Task: estimate the r2SCAN result for Sr2LuBiO6 [C2/m].
Answer: modulus of rigidity (Hill average) 66.93 GPa, Hill Young's modulus E$_{H}$ 172.2 GPa, Poisson's ratio (Hill) 0.287, longitudinal sound velocity v$_{l}$ (polycrystalline) 5.494 km s⁻¹ and transverse acoustic velocity v$_{T}$ in polycrystalline form 3.004 km s⁻¹

Task: estimate the PBEsol result for ScAlSi2O7 [C2].
Answer: modulus of rigidity (Hill average) 78.05 GPa, Hill Young's modulus E$_{H}$ 203.5 GPa, Poisson's ratio (Hill) 0.304, longitudinal sound velocity v$_{l}$ (polycrystalline) 8.938 km s⁻¹ and transverse acoustic velocity v$_{T}$ in polycrystalline form 4.744 km s⁻¹

Q: What does MACE-MPA-0 (machine-learned potential) give for SiTe$_{4}$Zn$_{2}$ [I$\bar{4}$2m, no. 121]?
A: The modulus of rigidity (Hill average) is 15.58 GPa, the Hill Young's modulus E$_{H}$ is 39.66 GPa, the single-crystal elastic constant C11 is 46.89 GPa, the single-crystal elastic constant C12 is 17.54 GPa, the single-crystal elastic constant C13 is 24.41 GPa and the single-crystal elastic constant C33 is 36.01 GPa.

Task: estimate the PET-MAD-S 1.6 (machine-learned potential) result for wurtzite gallium nitride.
Answer: modulus of rigidity (Hill average) 109.4 GPa, Hill Young's modulus E$_{H}$ 275.1 GPa, single-crystal elastic constant C11 348.1 GPa, single-crystal elastic constant C12 126.2 GPa, single-crystal elastic constant C13 91.92 GPa and single-crystal elastic constant C33 381.6 GPa
Measurements on GaN (P63mc) find a shear modulus of 121 GPa (wurtzite, single crystal, indentation), a Young's modulus of 308 GPa (single crystal), a C11 of 390 GPa (298 K), a C12 of 145 GPa (298 K), a C13 of 106 GPa (wurtzite, single crystal, bulk) and a C33 of 381 GPa (wurtzite, single crystal, GaN substrate).

Task: estimate the SevenNet-l3i5 (machine-learned potential) result for the Hf-Pt-Pd-Al compound Hf$_{3}$Pt$_{2}$PdAl$_{3}$ [P$\bar{6}$2m, no. 189].
Answer: modulus of rigidity (Hill average) 20.72 GPa, Hill Young's modulus E$_{H}$ 59.49 GPa, single-crystal elastic constant C11 188.3 GPa, single-crystal elastic constant C12 150.8 GPa, single-crystal elastic constant C13 145.5 GPa and single-crystal elastic constant C33 154.3 GPa

Q: What does PET-OMAD-S (machine-learned potential) give for the Ir-Cu compound IrCu$_{5}$ [R32, no. 155]?
A: The modulus of rigidity (Hill average) is 55.73 GPa, the Hill Young's modulus E$_{H}$ is 151.8 GPa, the single-crystal elastic constant C11 is 269.5 GPa, the single-crystal elastic constant C12 is 166.3 GPa, the single-crystal elastic constant C13 is 118.7 GPa and the single-crystal elastic constant C33 is 306.6 GPa.

Task: estimate the PET-OMat-S (machine-learned potential) result for Ni8Al2P [Immm].
Answer: modulus of rigidity (Hill average) 62.01 GPa, Hill Young's modulus E$_{H}$ 166.4 GPa, Poisson's ratio (Hill) 0.342, longitudinal sound velocity v$_{l}$ (polycrystalline) 5.946 km s⁻¹, transverse acoustic velocity v$_{T}$ in polycrystalline form 2.916 km s⁻¹ and Debye temperature Θ$_{D}$ from the average sound velocity 432.2 K

Q: What does PET-MAD-S 1.6 (machine-learned potential) give for the Ba-Pd-Sn compound BaPdSn$_{2}$ [Cmcm, no. 63]?
A: The modulus of rigidity (Hill average) is 24.50 GPa, the Hill Young's modulus E$_{H}$ is 63.80 GPa, the Poisson's ratio (Hill) is 0.302, the longitudinal sound velocity v$_{l}$ (polycrystalline) is 3.494 km s⁻¹, the transverse acoustic velocity v$_{T}$ in polycrystalline form is 1.860 km s⁻¹ and the Debye temperature Θ$_{D}$ from the average sound velocity is 203.2 K.

Task: estimate the PET-OMat-S (machine-learned potential) result for the U-Co-In compound UCo$_{4}$In [F$\bar{4}$3m, no. 216].
Answer: modulus of rigidity (Hill average) 48.22 GPa, Hill Young's modulus E$_{H}$ 131.3 GPa, single-crystal elastic constant C11 202.3 GPa, single-crystal elastic constant C12 135.7 GPa, single-crystal elastic constant C44 61.79 GPa and Poisson's ratio (Hill) 0.361

Task: estimate the PET-OMat-S (machine-learned potential) result for AsCaPd$_{2}$Si [I4mm, no. 107].
Answer: modulus of rigidity (Hill average) 34.10 GPa, Hill Young's modulus E$_{H}$ 91.55 GPa, single-crystal elastic constant C11 151.7 GPa, single-crystal elastic constant C12 49.88 GPa, single-crystal elastic constant C13 78.93 GPa and single-crystal elastic constant C33 158.7 GPa

Q: What does PET-OMat-S (machine-learned potential) give for the Zr-Mg compound Zr$_{4}$Mg [C2/m, no. 12]?
A: The modulus of rigidity (Hill average) is 24.66 GPa, the Hill Young's modulus E$_{H}$ is 65.88 GPa, the Poisson's ratio (Hill) is 0.336, the longitudinal sound velocity v$_{l}$ (polycrystalline) is 4.211 km s⁻¹, the transverse acoustic velocity v$_{T}$ in polycrystalline form is 2.094 km s⁻¹ and the Debye temperature Θ$_{D}$ from the average sound velocity is 246.1 K.

Q: What does MACE-MPA-0 (machine-learned potential) give for titanium tantalum oxide (TiTaO$_{4}$) [P2$_{1}$/c, no. 14]?
A: The modulus of rigidity (Hill average) is 66.70 GPa, the Hill Young's modulus E$_{H}$ is 178.7 GPa, the Poisson's ratio (Hill) is 0.339, the longitudinal sound velocity v$_{l}$ (polycrystalline) is 6.203 km s⁻¹, the transverse acoustic velocity v$_{T}$ in polycrystalline form is 3.058 km s⁻¹ and the Debye temperature Θ$_{D}$ from the average sound velocity is 454.7 K.

Q: What does PET-MAD-S 1.6 (machine-learned potential) give for ZnTiCl6 [R-3]?
A: The modulus of rigidity (Hill average) is 21.50 GPa, the Hill Young's modulus E$_{H}$ is 52.99 GPa, the single-crystal elastic constant C11 is 54.46 GPa, the single-crystal elastic constant C12 is 12.68 GPa, the single-crystal elastic constant C13 is 22.21 GPa and the single-crystal elastic constant C33 is 84.11 GPa.

Task: estimate the PET-MAD-S 1.6 (machine-learned potential) result for strontium palladium chloride (SrPdCl$_{6}$) [R$\bar{3}$m, no. 166] (remark: doubtful: it relaxed to a cell whose proportions differ from the given one's by over 8%).
Answer: modulus of rigidity (Hill average) 12.07 GPa, Hill Young's modulus E$_{H}$ 27.35 GPa, single-crystal elastic constant C11 20.14 GPa, single-crystal elastic constant C12 0.41 GPa, single-crystal elastic constant C13 8.23 GPa and single-crystal elastic constant C33 57.95 GPa

Q: What does GFN1-xTB (tight binding) give for the Rh-Sn compound Rh$_{7}$Sn [Fm$\bar{3}$m, no. 225]?
A: The modulus of rigidity (Hill average) is 104.1 GPa, the Hill Young's modulus E$_{H}$ is 268.5 GPa, the single-crystal elastic constant C11 is 311.0 GPa, the single-crystal elastic constant C12 is 163.6 GPa, the single-crystal elastic constant C44 is 131.2 GPa and the Poisson's ratio (Hill) is 0.290.

Task: estimate the PET-OMat-S (machine-learned potential) result for iron zinc titanium oxide (FeZnTi$_{2}$O$_{6}$) [R3, no. 146].
Answer: modulus of rigidity (Hill average) 40.69 GPa, Hill Young's modulus E$_{H}$ 112.8 GPa, single-crystal elastic constant C11 287.4 GPa, single-crystal elastic constant C12 152.0 GPa, single-crystal elastic constant C13 103.5 GPa and single-crystal elastic constant C33 217.1 GPa

Task: estimate the PBEsol result for titanium ruthenium iron germanide (TiRuFeGe) [F$\bar{4}$3m, no. 216].
Answer: modulus of rigidity (Hill average) 120.4 GPa, Hill Young's modulus E$_{H}$ 309.4 GPa, single-crystal elastic constant C11 407.8 GPa, single-crystal elastic constant C12 156.7 GPa, single-crystal elastic constant C44 117.0 GPa and Poisson's ratio (Hill) 0.285